DFT results

calcium dichloride (space group Fm-3m, no. 225) was studied in MACE-MPA-0 (machine-learned potential), where its unit cell volume equals 307.5 Å³ and its number of formula units Z equals 4.
ZnBa2Se3 (space group Pnma, no. 62) was studied in r2SCAN+rVV10, where its unit cell volume (24 atoms) equals 709.2 Å³ and its volume per atom equals 29.55 Å³.
cubic SrTiO3 (space group Pm-3m) was studied in PET-OMAD-S (machine-learned potential), where its unit cell volume equals 58.85 Å³ and its number of atoms in the cell equals 5.
KNa2TlCl4 (space group P2/m) was studied in PBEsol+D3, where its unit cell volume (Z = 1) equals 208.2 Å³.
Within DFT-LDA, Ru2ZrGe (space group Fm-3m, no. 225) is found to have a unit cell volume of 234.6 Å³ and a number of formula units Z of 4.
Within r2SCAN+rVV10, Bi4SnTi3Cs (space group P6/mmm, no. 191) is found to have a unit cell volume (Z = 1) of 271.8 Å³.
Within DFT (PBEsol), CdI3 (space group C2, no. 5) is found to have a unit cell volume of 689.1 Å³, a number of atoms in the cell of 16 and a volume per atom of 43.07 Å³.
Ni3ScB2 (space group P6/mmm, no. 191) was studied in MS-B86bl, where its unit cell volume (Z = 1) equals 62.25 Å³.